Simulation summary

Q: What does DFT-LDA give for CdCl₆Cs₂Sr [Fm-3m]?
A: The computed smallest direct gap is 4.346 eV.

Q: What does AM05 give for Mg2ZnO3 [Cc] (+1.2% biaxial strain in the (001) plane)?
A: The computed smallest direct gap is 2.382 eV.

Q: What does hybrid DFT (HSE06) give for B₄BiPSb₂ [Pmm2]?
A: The computed smallest direct gap is 0.611 eV.

Q: What does GW (G0W0@HSE06) give for alpha-Bi2O3 [P21/c] (-1% uniaxial strain along [100])?
A: The computed smallest direct gap is 3.848 eV.
As measured, unstrained Bi2O3 (β, tetragonal, P-421c) has a band gap of 2.58 eV.

Task: estimate the r2SCAN+rVV10 result for Sc2GeO5 [C2/c].
Answer: computed smallest direct gap 4.953 eV

Task: estimate the WC result for OSb₂Sr₄ [I4mm] (under uniaxial strain of +2% in the [001] direction, other dimensions fixed).
Answer: computed smallest direct gap 1.030 eV

Q: What does HSE06+D3(BJ) give for CCl₂Lu₂ [R-3m] (under 4.5 GPa pressure)?
A: The computed smallest direct gap is 1.740 eV.

Q: What does vdW-DF3-opt1 give for the (010) face of AsBi₃Se₃ [P2₁/m] (10.5-Å-thick slab)?
A: The computed smallest direct gap is 0.347 eV.